When Na2RbRhCl6 (space group R3) is calculated with optB88-vdW (remark: doubtful: it includes the strain energy of another functional's geometry), the E_f is -1.56 eV per atom.
When bismuth(III) carbonate (space group I2_13, cubic) is calculated with DFT (r2SCAN) (remark: signs depend on the cell's orientation), the nonlinear optical coefficient d14 is 1.70 pm/V.
When PtTi3P2 (space group Imm2, orthorhombic) is calculated with r2SCAN+rVV10, the density is 7.70 g/cm³, the energy relative to competing phases is 148 meV atom⁻¹, the cohesive energy per atom is 5.75 eV per atom and the DOS at the Fermi level is 0.64 per eV per atom.
We ran r2SCAN+rVV10 shifted to the HSE06 gap on BS2F3 (space group C2/c) and found that its n(0) is 1.80, its clamped-ion dielectric permittivity ε(∞) is 3.25, its 589 nm refractive index is 1.89, its static electronic birefringence is 0.541, its optical anisotropy Δn (589 nm) is 0.701 and its lowest photon energy with direct absorption coefficient α_dir ≥ 1 μm⁻¹ is 3.37 eV.
When AlCr4B4 (space group Immm, orthorhombic) is calculated with DFT (r2SCAN), the E_f is -0.42 eV per atom.
We ran DFT (r2SCAN) on Al2CoFe (space group P4/mmm, tetragonal) and found that its small-sphere absorption in water over the 400–700 nm range is 18 μm²/μm³ and its small-sphere absorption in water over the 700–1350 nm range is 6.0 μm²/μm³.
We ran DFT (PBEsol) on A15 PtCr3 and found that its density of states N(E) averaged over approximately EF ± 0.2 eV is 1.416 states/eV per atom.
We ran HSE06 with spin-orbit coupling where it matters, at 300 K on AlIn2P3 (space group I-4m2, tetragonal) and found that its conduction-band DOS effective mass from HSE06 is 0.18 m_0.
When BiInAg6 (space group P-6m2, hexagonal) is calculated with DFT (r2SCAN), the Ag 4d orbital occupancy per atom is 9.8, the silver 4d band centre (filled states only, Fermi level at zero) is -4.95 eV, the In 5s orbital occupancy per atom is 1.5, the indium 5s band centre (filled states only, Fermi level at zero) is -5.67 eV, the In 5p orbital occupancy per atom is 2.6 and the indium 5p band centre (filled states only, Fermi level at zero) is -2.96 eV.
When SnRh4Ca2Ge3 (space group P-4m2, tetragonal) is calculated with DFT (r2SCAN), the Drude plasma energy ħΩ_p is 3.66 eV, the Fermi velocity vF (rms) is 4.68 ×10⁵ m/s, the ρ0λ product is 18.4 ×10⁻¹⁶ Ω m², the lowest plasma frequency ωp is 2.36 eV, the ωp,max is 4.16 eV and the resistivity × MFP along the best axis is 14.1 ×10⁻¹⁶ Ω m².
When BaAg2O4 (space group I41/a) (at 300 K) is calculated with DFT (r2SCAN), the 50% thermal conductivity accumulation frequency is 48 cm⁻¹ and the 90% thermal conductivity accumulation frequency is 112 cm⁻¹.
We ran r2SCAN+rVV10 on Sn2Ca2S5 (space group Cmc2_1, orthorhombic) and found that its mean Bader effective charge QB of Ca is 1.54 e, its mean Bader effective charge QB of Sn is 1.28 e and its mean Bader effective charge QB of S is -1.13 e.
When electrons in ZrP2O6F2 (space group P-3m1) is calculated with HSE06 + SOC, the thermopower at 900 K for a doping level of 1e+18 cm⁻³ is -697 uV/K, the thermopower at 900 K for a doping level of 1e+19 cm⁻³ is -499 uV/K, the thermopower at 900 K for a doping level of 1e+20 cm⁻³ is -302 uV/K and the thermopower at 900 K for a doping level of 1e+21 cm⁻³ is -127 uV/K.
We ran DFT (r2SCAN) on Hg6Ca2S5Se3 (space group P3m1, trigonal) and found that its volume is 28.7 A^3/atom.
We ran r2SCAN shifted to the HSE06 gap on Al2O3 (space group C2/c) and found that its RI at 589 nm (34° from the c axis) is 1.68, its n (E ∥ b, λ = 589 nm) is 1.69 and its refractive index at 589 nm for light polarized at 47° to a is 1.70. Experiment gives Al2O3 (sapphire, R-3c) a refractive index of 1.755 (at 1000 nm, in the basal plane).
We ran r2SCAN+rVV10 on amorphous silicon zinc oxide (Zn/(Si+Zn) = 0.18) (remark: a learned potential made the glass) and found that its clamped-ion relative permittivity is 2.28 and its static dielectric constant is 4.81.
We ran r2SCAN+rVV10 on PbCa2I6 (space group R-3m, rhombohedral) and found that its mean Bader effective charge QB of Ca is 1.52 e, its mean Bader effective charge QB of Pb is 0.99 e and its mean Bader effective charge QB of I is -0.67 e.
We ran DFT (r2SCAN) on Ni3W (space group Pmmn, orthorhombic) and found that its ρλ product along the least favorable axis is 21.3 ×10⁻¹⁶ Ω m².
We ran DFT (r2SCAN) on Y2SrSe3 (space group P-3m1, trigonal) and found that its energy below which phonons contribute half of the electrical resistivity at 77 K is 10 meV.
We ran DFT (r2SCAN) on Sn4CuRh3La2 (space group P-4m2, tetragonal) and found that its absolute value of eQV_zz/h at the copper nucleus is 7.07 MHz and its highest pure quadrupole resonance frequency of copper is 3.53 MHz.
When Ti3C2Al (space group P6_3/mmc, hexagonal) is calculated with r2SCAN+rVV10, the E_f is -0.93 eV per atom.
When Mn3Tl2O8 (space group C2/m, monoclinic) is calculated with r2SCAN+U, the Tl 6s orbital occupancy per atom is 0.8, the thallium 6s band centre (filled states only, Fermi level at zero) is -6.67 eV, the Tl 6p orbital occupancy per atom is 0.7, the thallium 6p band centre (filled states only, Fermi level at zero) is -4.78 eV, the Mn 3d orbital occupancy per atom is 4.9 and the manganese 3d band centre (filled states only, Fermi level at zero) is -4.63 eV.
We ran hybrid DFT (HSE06) on a nearest-neighbor Sr_La–Hf_Al pair in rhombohedral lanthanum aluminum oxide (space group R-3c, rhombohedral) and found that its pairing energy (> 0 is attractive) for neutral defects is 5.36 eV.
We ran DFT (r2SCAN) on a Ba3Co/a-SiO2 stack (remark: a learned potential made the glass) and found that its effective work function is 2.94 eV and its metal work function after separation from the dielectric is 2.29 eV.
When ZrYP2 (space group P4/mmm, tetragonal) is calculated with DFT (r2SCAN), the density is 4.918 g/cm³, the mean distance to the closest neighbouring atom is 2.723 Å, the length of lattice vector a is 3.874 Å, the c lattice constant is 5.447 Å and the P-site bond length averaged over the 6 nearest neighbours is 2.734 Å.
We ran hybrid DFT (HSE06) on Vac_Zn in ilmenite-type zinc metagermanate (remark: further charges may be stable) and found that its triple donor level (2+/3+) below Ec is 3.62 eV, its transition level (2-/2+) above Ev is 1.31 eV and its transition level (2-/2+) below Ec is 3.11 eV.
When Sn3Pd4ScLa2 (space group P-4m2, tetragonal) is calculated with DFT (r2SCAN), the ρλ product along the least favorable axis is 48.4 ×10⁻¹⁶ Ω m².
We ran DFT (r2SCAN) on KNaLaBiO5 (space group P4/nmm) and found that its E_hull is 22 meV atom⁻¹, its cohesive energy per atom is 4.53 eV per atom, its density is 5.46 g/cm³ and its E_form (SOC) is -2.004 eV per atom.
When free holes in barium neodymium niobate (space group Fm-3m, cubic) is calculated with hybrid DFT (HSE06), the thermopower at 600 K for a doping level of 1e+18 cm⁻³ is 832 uV/K, the thermopower at 600 K for a doping level of 1e+19 cm⁻³ is 634 uV/K, the thermopower at 600 K for a doping level of 1e+20 cm⁻³ is 435 uV/K and the thermopower at 600 K for a doping level of 1e+21 cm⁻³ is 240 uV/K.
We ran r2SCAN+U on CsMnF4·2H2O (space group C2/c) and found that its average on-site IFC (Cs) is 33 N/m, its average on-site IFC (Mn) is 412 N/m, its average on-site IFC (O) is 560 N/m, its average on-site IFC (H) is 261 N/m and its average on-site IFC (F) is 110 N/m.
We ran r2SCAN+rVV10 on C18H14N2 (space group P21) and found that its C 2p orbital occupancy per atom is 2.8, its centroid of the occupied C 2p PDOS (E_VBM = 0) is -5.39 eV, its H 1s orbital occupancy per atom is 0.7, its centroid of the occupied H 1s PDOS (E_VBM = 0) is -6.47 eV, its N 2p orbital occupancy per atom is 3.5 and its centroid of the occupied N 2p PDOS (E_VBM = 0) is -5.15 eV.
When LaCaSeS (space group R3m, rhombohedral) is calculated with r2SCAN+rVV10, the calculated E_gap is 0.00 eV.